PoBr [C2/m, no. 12] by r2SCAN+rVV10 → nearest neighbours (Po–Br) 2.69 Å
Ta4NiSi (tantalum nickel silicide) [I422, no. 97] by r2SCAN → nearest neighbours (Ni–Si) 2.47 Å, nearest neighbours (Ta–Ni) 2.64 Å
Ba3Sn2Sb4 (barium tin antimonide) [C2/c, no. 15] by r2SCAN+rVV10 → nearest neighbours (Sn–Sb) 2.77 Å, nearest neighbours (Ba–Sb) 3.45 Å
Y4RhGa3 [Pmm2] by r2SCAN → nearest neighbours (Rh–Ga) 2.59 Å, nearest neighbours (Ga–Ga) 2.60 Å, nearest neighbours (Y–Rh) 2.94 Å, nearest neighbours (Y–Ga) 3.02 Å
BaPd4BiAs2 (barium palladium bismuth arsenide) [P4/mmm, no. 123] by r2SCAN → nearest neighbours (Pd–As) 2.47 Å, nearest neighbours (Pd–Bi) 2.81 Å, nearest neighbours (Ba–As) 3.54 Å
Pt2Ni2TiHf2As4 [Pm, no. 6] by r2SCAN → nearest neighbours (Ni–As) 2.35 Å, nearest neighbours (Pt–As) 2.47 Å, nearest neighbours (Ti–As) 2.52 Å, nearest neighbours (Hf–As) 2.72 Å, nearest neighbours (Hf–Ni) 2.72 Å
Y7AuS5 (yttrium gold sulfide) [Cmcm, no. 63] by r2SCAN → nearest neighbours (Y–S) 2.71 Å, nearest neighbours (Y–Au) 2.96 Å
Mn5SnCl12 (manganese tin chloride) [C2/m, no. 12] by r2SCAN+U+rVV10 → nearest neighbours (Mn–Cl) 2.54 Å, nearest neighbours (Sn–Cl) 2.81 Å
ScMg3 [P4/mmm] by r2SCAN → nearest neighbours (Mg–Mg) 3.10 Å, nearest neighbours (Sc–Mg) 3.10 Å
Sr2LuRuO6 [P21/c] by r2SCAN → nearest neighbours (Ru–O) 1.95 Å, nearest neighbours (Lu–O) 2.17 Å, nearest neighbours (Sr–O) 2.54 Å
MgAgP2O7 [C2, no. 5] by r2SCAN → nearest neighbours (P–O) 1.49 Å, nearest neighbours (Mg–O) 2.00 Å, nearest neighbours (Ag–O) 2.17 Å
YZn3Ga intermetallic [I4mm, no. 107] by r2SCAN → nearest neighbours (Zn–Ga) 2.40 Å, nearest neighbours (Zn–Zn) 2.49 Å, nearest neighbours (Y–Ga) 3.13 Å
Zr2GaN [P63/mmc] by r2SCAN → nearest neighbours (Zr–N) 2.27 Å, nearest neighbours (Zr–Ga) 2.92 Å
Cs3NaMnCl6 [R-3c] by r2SCAN+U+rVV10 → nearest neighbours (Mn–Cl) 2.57 Å, nearest neighbours (Na–Cl) 2.83 Å, nearest neighbours (Cs–Cl) 3.42 Å
Rb2LiPuBr6 [P21/c] by r2SCAN+rVV10 → nearest neighbours (Li–Br) 2.71 Å, nearest neighbours (Pu–Br) 2.85 Å, nearest neighbours (Rb–Br) 3.43 Å
TiBr3 (titanium bromide) [P-1, no. 2] by r2SCAN+U+rVV10 → nearest neighbours (Ti–Br) 2.54 Å
SrRhIrGe2 (strontium rhodium iridium germanide) [P4/nmm, no. 129] by r2SCAN → nearest neighbours (Rh–Ge) 2.49 Å, nearest neighbours (Ir–Ge) 2.51 Å, nearest neighbours (Sr–Ir) 3.30 Å
YSc2HfP4 (yttrium scandium hafnium phosphide) [P2/m, no. 10] by r2SCAN → nearest neighbours (Sc–P) 2.63 Å, nearest neighbours (Hf–P) 2.66 Å, nearest neighbours (Y–P) 2.74 Å
KRbAsCl6 [P312, no. 149] by r2SCAN+rVV10 → nearest neighbours (As–Cl) 2.38 Å, nearest neighbours (K–Cl) 3.06 Å, nearest neighbours (Rb–Cl) 3.27 Å
C12H21NO2 [P-1] by r2SCAN+rVV10 → nearest neighbours (H–O) 0.99 Å, nearest neighbours (C–H) 1.09 Å, nearest neighbours (C–O) 1.22 Å, nearest neighbours (C–N) 1.28 Å
Sr3Mn2FeO9 (strontium manganese iron oxide) [P-3m1, no. 164] by r2SCAN+U → nearest neighbours (Mn–O) 1.87 Å, nearest neighbours (Fe–O) 1.98 Å, nearest neighbours (Sr–O) 2.72 Å
Ti3Zn7 intermetallic [C2/m, no. 12] by r2SCAN → nearest neighbours (Zn–Zn) 2.60 Å, nearest neighbours (Ti–Zn) 2.65 Å
TlHoCoCl6 (thallium holmium cobalt chloride) [P312, no. 149] by r2SCAN+U+rVV10 → nearest neighbours (Co–Cl) 2.46 Å, nearest neighbours (Ho–Cl) 2.62 Å, nearest neighbours (Tl–Cl) 3.15 Å
Ti4V2Mo intermetallic [R-3m, no. 166] by r2SCAN → nearest neighbours (V–V) 2.67 Å, nearest neighbours (Ti–Mo) 2.68 Å, nearest neighbours (Ti–V) 2.68 Å
ordered LaSe0.2S0.8 [Immm, no. 71] by r2SCAN+rVV10 → nearest neighbours (La–S) 2.91 Å, nearest neighbours (La–Se) 2.96 Å
In7Sn2 intermetallic [P-31m, no. 162] by r2SCAN → nearest neighbours (In–In) 3.33 Å, nearest neighbours (In–Sn) 3.35 Å
CrFeP2 (chromium iron phosphide) [Pmn21, no. 31] by r2SCAN → nearest neighbours (Cr–P) 2.28 Å, nearest neighbours (Fe–P) 2.29 Å
CuCoP2O8 [P21/m, no. 11] by r2SCAN+U → nearest neighbours (P–O) 1.50 Å, nearest neighbours (Cu–O) 1.81 Å, nearest neighbours (Co–O) 1.91 Å
Mo2YSbO9 [C2/c, no. 15] by r2SCAN → nearest neighbours (Mo–O) 1.73 Å, nearest neighbours (Sb–O) 1.99 Å, nearest neighbours (Y–O) 2.30 Å
RhZnIn2 [P63/mmc] by r2SCAN → nearest neighbours (Rh–Zn) 2.55 Å, nearest neighbours (Rh–In) 2.86 Å
RbKNa2Te2 (rubidium potassium sodium telluride) [P4mm, no. 99] by r2SCAN+rVV10 → nearest neighbours (Na–Te) 3.12 Å, nearest neighbours (K–Te) 3.58 Å, nearest neighbours (Rb–Te) 3.59 Å
BaPtIn3 intermetallic [I4mm, no. 107] by r2SCAN → nearest neighbours (Pt–In) 2.68 Å, nearest neighbours (Ba–In) 3.60 Å